According to r2SCAN+U, the sodium aluminum tungsten oxide NaAl2WO6 [C2/c, No. 15] has a magnetic moment of 0.00 μB/atom.